Simulation summary

crystal & symmetry & theory & specific heat at constant volume at 298 K [J g⁻¹ K⁻¹] \\
\hline
botallackite (ClCu₂H₃O₃) & - & r²SCAN+rVV10 & 0.655 \\
MgV2O6 & C2/c & r2SCAN & 0.723 \\
CuAlGeSe4 & I-4 & r2SCAN & 0.338 \\
Eu2TiO5 & Pnma & r2SCAN & 0.366 \\
F₃MoO & Cm & r²SCAN+U+rVV10 & 0.577 \\
B₆Ba₇GeO₁₈ & R-3 & r2SCAN & 0.398 \\
O₆RuSrTe & P312 & r2SCAN & 0.412 \\
F₆Ga₂Mn & C2/c & r²SCAN+U & 0.620 \\